Li3Ti3Ta5Ir8Si8 (Amm2, no. 38) by r²SCAN -> formation energy from the elements -0.86 eV per atom
In(101) on HfSi2(101) (C49 structure) by r2SCAN+rVV10 -> reversible work per unit area to separate the interface into two free surfaces 1.43 J/m2, interfacial work of adhesion (bounded above by 2γ of the metal) 1.03 J/m2, contact angle θ 0 deg, interlayer distance at the interface 1.96 Å
Co6CuAg (Pmm2), at 5 GPa by r²SCAN -> net magnetic moment μ 1.41 Bohr magnetons per atom
RhIr4Al5 (P4/mmm, no. 123) by r²SCAN -> mean ε2 over 800–2500 nm (interband only, no Drude term) 24
Co3NiAs12 (R-3, no. 148) by r²SCAN -> ħω_p 1.71 eV, root-mean-square Fermi velocity 2.63 ×10⁵ m/s, ρ_0λ product 47.3 ×10⁻¹⁶ Ω m², ω_p,min 1.48 eV, maximum plasma frequency 1.82 eV, electrical resistivity times electron mean free path (ρ·λ) for transport along the best axis 42.7 ×10⁻¹⁶ Ω m²
Eu4Sb2O (I4/mmm, no. 139) by r2SCAN+rVV10 -> theoretical band gap in the semiconducting spin channel 1.22 eV
ordered Cd0.25Hg0.5Zn0.25Te (R3m, no. 160) by vdW-DF2 -> minimum optical phonon frequency ω_min at the Γ point (imaginary modes negative) 14.42 1/cm
SrNp(PO4)2 (Cmce, no. 64) by r²SCAN -> absolute value of the spin moment μ_S at the Np site (SOC included) 2.47 Bohr magnetons
HfZr5N6 (P-62m, no. 189) by GGA-PBEsol -> bulk modulus B 224 GPa
NaBa2CuH6 (Fm-3m, no. 225) by r²SCAN -> energy separation between the two highest valence bands 1.41 eV
ordered Mg0.8Zn0.2Se (R3m, no. 160), (01-120) slab, top layer Mg4ZnSe5, then Mg4ZnSe5, from the bulk band edges by HSE -> E_vac − E_VBM 6.59 eV
Li2FeF4 (P4/mmm, no. 123) by r2SCANh -> formation energy from the elements -2.77 eV per atom
BaPd2Ga2 (C2/c, no. 15) by r²SCAN -> 11 component of the elastic stiffness tensor in Voigt notation 83.3 GPa, 12 component of the elastic stiffness tensor in Voigt notation 57.3 GPa, 13 component of the elastic stiffness tensor in Voigt notation 45.6 GPa, 22 component of the elastic stiffness tensor in Voigt notation 97.1 GPa, 23 component of the elastic stiffness tensor in Voigt notation 59.4 GPa, 33 component of the elastic stiffness tensor in Voigt notation 105 GPa
MgGa2GeN4 (I-42m, no. 121), Ge monovacancy (V_Ge) by HSE (remark: further charges may be stable) -> charge-state transition level (1+/0) referenced to the VBM 2.06 eV, charge-state transition level (1+/0) under the CBM 1.37 eV, charge-state transition level (0/1-) referenced to the VBM 2.58 eV, charge-state transition level (0/1-) under the CBM 0.85 eV, charge-state transition level (1-/2-) referenced to the VBM 2.92 eV, charge-state transition level (1-/2-) under the CBM 0.51 eV
Li3CeZr2S6 (C2/m, no. 12) by r²SCAN -> net magnetic moment μ 0.00 Bohr magnetons per atom
LiCo2TeO6 (P1, no. 1) by r2SCAN+U -> mean Li Bader volume 3.1 Å3, mean Co Bader volume 8.6 Å3, mean Te Bader volume 8.6 Å3, mean O Bader volume 12.7 Å3